## praseodymium orthoferrite (FeO3Pr)
r²SCAN+U results
unit cell volume (20 atoms): 241.8 Å³
volume per atom: 12.09 Å³

## KSb(AsO4)2 [C2/m]
r²SCAN results
unit-cell volume: 364.1 Å³
number of atoms in the cell: 24

## Co2ErZr [P4/mmm]
MACE-MPA-0 (machine-learned potential) results
cell volume V: 68.73 Å³
number of formula units Z: 1

## BaCdO3Zn [Imm2]
WC results
unit-cell volume (12 atoms): 175.8 Å³

## Ba4Sn [I4/m]
r²SCAN results
cell volume V (10 atoms): 548.3 Å³
volume per atom: 54.83 Å³

## K2Na2Sn3S8 [C2/c]
r²SCAN+rVV10 results
unit cell volume: 1529 Å³
number of formula units Z: 4

## CaLaNiSi [R3m]
r²SCAN+rVV10 results
conventional cell volume (hexagonal axes, Z = 3): 321.8 Å³

## titanium dioxide [P42/nmc]
optB88-vdW results
unit-cell volume: 59.93 Å³
number of atoms in the cell: 6
volume per atom: 9.989 Å³

## C2CdN2S2 [C2/c]
r²SCAN results
volume of the conventional unit cell (Z = 4): 530.9 Å³

## Ba2CoAuN [P4/mmm]
PET-OMat-S (machine-learned potential) results
conventional cell volume (5 atoms): 120.7 Å³
volume per atom: 24.13 Å³

## CdCs2GeSe4 [Pca21]
r²SCAN+rVV10 results
volume of the conventional unit cell (Z = 8): 2115 Å³

## Cd5Hg2STe6 [Cm]
GGA-PBEsol results
unit cell volume: 921.8 Å³
number of formula units Z: 2
volume per atom: 32.92 Å³

## MnSnSr [P4/nmm]
CHGNet 0.3.0 (machine-learned potential) results
unit cell volume (6 atoms): 169.9 Å³
volume per atom: 28.31 Å³

## SnZr3 [P63/mmc]
r²SCAN+SOC results
volume of the conventional unit cell: 178.5 Å³
number of formula units Z: 2
volume per atom: 22.31 Å³

## Al4Ca2CuPt [Amm2]
SevenNet-l3i5 (machine-learned potential) results
volume of the unit cell: 312.3 Å³
number of formula units Z: 2
volume per atom: 19.52 Å³

## Al2BiLaO6 [P-3m1]
r²SCAN results
unit cell volume (Z = 1): 131.8 Å³

## B4TiV [Immm]
HSE results
conventional cell volume (12 atoms): 95.87 Å³
volume per atom: 7.989 Å³

## YNi3Al2 [Cmmm]
PET-OMat-S (machine-learned potential) results
volume of the conventional unit cell (12 atoms): 179.3 Å³
volume per atom: 14.94 Å³

## AlC2CdNi6 [P4/mmm]
MACE-MPA-0 (machine-learned potential) results
volume of the conventional unit cell: 110.6 Å³
number of atoms in the cell: 10

## C3Nb2Ta [P-3m1]
GGA-PBE results
conventional cell volume (6 atoms): 67.78 Å³
volume per atom: 11.30 Å³

## orthorhombic barium iodide [Pnma]
vdW-DF3-opt2 results
unit cell volume: 491.8 Å³
number of atoms in the cell: 12

## BrSe2TlW [Pca21]
r²SCAN+rVV10 results
unit cell volume (Z = 4): 502.0 Å³
volume per atom: 25.10 Å³

## As2CoMg2O8 [P-1]
MACE-MPA-0 (machine-learned potential) results
unit cell volume (Z = 1): 164.5 Å³
volume per atom: 12.66 Å³

## CGeSi2 [P3m1]
GGA-PBE results
conventional cell volume: 185.0 Å³
number of atoms in the cell: 12